First-principles data

Crystal & Symmetry & Functional & σ_abs/V for a small spherical nanoparticle in water at λ = 400–700 nm [μm²/μm³] & σ_abs/V for a small spherical nanoparticle in water at λ = 700–1350 nm [μm²/μm³] \\
\hline
SrPd5Ge3 & Cmcm & r²SCAN & 21 & 5.1 \\
tetragonal Co2RuGaC & P4/mmm & r²SCAN & 14 & 3.1 \\
Ba2SrAl2Si2 & Immm & r²SCAN & 13 & 4.7 \\
orthorhombic Y4CTe3 & Cmmm & r2SCAN+rVV10 & 12 & 8.3 \\
tetragonal Sr2CoTiO6 & P4/mmm & r2SCAN+U & 20 & 6.3 \\
tetragonal Sr2Ag4In3Al & P-4m2 & r²SCAN & 34 & 4.1 \\
hexagonal BaLaSe2 & P63/mmc & r2SCAN+rVV10 & 8.1 & 25 \\
tetragonal NdPtSi & I41md & r²SCAN & 25 & 6.4 \\
orthorhombic Hf4GaC2 & Cmcm & r²SCAN & 14 & 7.3 \\
BaRuRhAs2 & I-4m2 & r²SCAN & 17 & 5.5 \\
Rb2Cu2ScS4 & C2/m & r²SCAN & 5.1 & 7.3 \\
orthorhombic Au2Sb & Cmcm & r²SCAN & 14 & 2.7 \\
tetragonal Y4ZrAs5 & I4/m & r²SCAN & 12 & 6.1 \\
tetragonal V2FeCo9 & P4/mmm & r²SCAN & 9.1 & 2.6 \\
tetragonal PbPd2O4 & I41/a & r²SCAN & 17 & 3.3 \\
Pd4AuZn3 & P4/mmm & r²SCAN & 20 & 5.3 \\
Hf3Ni2RhAl3 & P-62m & r²SCAN & 12 & 5.0 \\
Ti6CuC4 & Cmcm & r²SCAN & 13 & 6.5 \\
tetragonal CaScAgAu & P4mm & r²SCAN & 34 & 7.4 \\
orthorhombic YAg6In6 & Immm & r²SCAN & 12 & 3.6 \\
tetragonal Y3Al2 & P4/mbm & r²SCAN & 26 & 6.1 \\
La4Sb3As & Cmmm & r2SCAN+rVV10 & 11 & 4.9 \\
rhombohedral SrCaN & R3m & r2SCAN+rVV10 & 11 & 16 \\
tetragonal Sc3Au2Zn & P4/mmm & r²SCAN & 23 & 9.1 \\
BiNi2Te2 & R-3m & r2SCAN+rVV10 & 17 & 4.6 \\
YAg3Al2 & Cmcm & r²SCAN & 18 & 5.3 \\
orthorhombic Rh2SnGe & Pmmn & r²SCAN & 17 & 5.7 \\
orthorhombic Sc2GaGe & Amm2 & r²SCAN & 14 & 8.1 \\
tetragonal SrCu2GaSe4 & I-42m & r²SCAN & 5.7 & 4.8 \\
orthorhombic SrAuAl2 & Cmcm & r²SCAN & 20 & 5.8 \\
tetragonal FePt5Ag2 & I4/mmm & r²SCAN & 12 & 3.1 \\
tetragonal La2ScPt3Ge4 & P-4m2 & r²SCAN & 16 & 6.7 \\